{"formula": "Mg3MnO4", "sg": "C2/m", "xc": "DFT-HSE06", "magnetic moment [μB per formula unit]": 0.00}
{"formula": "BaLaIn2", "sg": "I4/mmm", "xc": "DFT-r2SCAN", "magnetic moment [μB per formula unit]": 0.00}